First-principles data

Nb$_{3}$Pt on a HfSiO$_{4}$ substrate by r2SCAN with HSE06 band edges (remark: a learned potential made the glass; doubtful) => p-type Schottky barrier height 4.681 eV
SrGeOS (space group Pbcm) by r2SCAN meta-GGA => Pugh's ductility index (B/G) 1.86, v$_{l}$ 4.48 km/s, shear sound velocity 2.50 km/s, average sound velocity 2.79 km/s, Debye temperature θ$_{D}$ 297 K, minimum lattice contribution to the thermal conductivity 0.68 W m-1 K-1
BaAgCuTiSe$_{4}$ (space group I$\bar{4}$) by r2SCAN meta-GGA => mean atomic volume 26.1 A^3/atom
Hf3S3Se2Te (space group Cm) by r2SCAN+rVV10 => mean atomic volume 24.8 A^3/atom
CaTlInBr$_{3}$Cl (space group Cm) by DFT-LDA => calculated band gap 2.80 eV
BeCuAgGeSe4 (space group I-4) by HSE06 hybrid DFT => mean atomic volume 21.8 A^3/atom
LiZnRhF$_{6}$ (space group P4$_{2}$nm) by r2SCAN meta-GGA => hull distance 0.0 meV per atom, E$_{coh}$ per atom 3.93 eV per atom, ρ 4.78 g/cc
Nb$_{2}$WMoSe$_{8}$ (space group P3m1), neutral selenium vacancy defect (site 4 of 8), 36-atom cell, from the pure elements by PET-OMat-S (machine-learned potential) (remark: doubtful: it includes the strain energy of another functional's geometry) => defect formation energy 3.29 eV
Cd$_{2}$HgZn$_{2}$Te$_{5}$ (space group I$\bar{4}$m2) by PET-MAD-S 1.6+D3(BJ) (machine-learned potential) => elastic stiffness constant C$_{44}$ 22.98 GPa, Poisson's ratio (Hill) 0.330, polycrystalline longitudinal elastic wave velocity v$_{l}$ 3.264 km/s, shear sound speed (polycrystalline) 1.644 km/s, θ$_{D}$ from elastic constants 173.2 K
GaAl2NP2 (space group P3m1), +1% biaxial strain in the (0001) plane by DFT (PBEsol) => lowest optical phonon frequency at Γ (imaginary shown as negative) 81.23 cm⁻¹
MoSeS (space group P-3m1), holes by HSE06 with spin–orbit coupling => peak thermoelectric power factor per relaxation time at room temperature 4.0 ×10¹⁰ W/(m K² s), peak thermoelectric power factor per relaxation time at 600 K 9.0 ×10¹⁰ W/(m K² s), peak thermoelectric power factor per relaxation time at 900 K 14 ×10¹⁰ W/(m K² s)
La3Ni4 (space group Cmcm) by r2SCAN meta-GGA => modulus of rigidity 20 GPa, Young's modulus 56 GPa
Ca$_{3}$Si$_{2}$P$_{4}$ (space group P2$_{1}$/c), at 600 K by r2SCAN meta-GGA => a-axis lattice thermal conductivity of a single 100 nm grain 2.4 W m-1 K-1, intragrain lattice thermal conductivity along b for a grain size of 100 nm 2.2 W m-1 K-1, single-grain lattice thermal conductivity κ$_{l}$ (c axis, 100 nm grain) 2.7 W m-1 K-1
FeOF (space group P-6m2) by r2SCAN+U => calculated band gap 2.91 eV
SrYGa (space group I4/mmm) by PET-OMAD-S (machine-learned potential) => elastic stiffness constant C$_{44}$ 14.34 GPa, Poisson's ratio (Hill) 0.279, polycrystalline longitudinal elastic wave velocity v$_{l}$ 3.577 km/s, shear sound speed (polycrystalline) 1.982 km/s, θ$_{D}$ from elastic constants 209.2 K
C6H12N2O8 (space group P-1) by rVV10 => calculated band gap 3.49 eV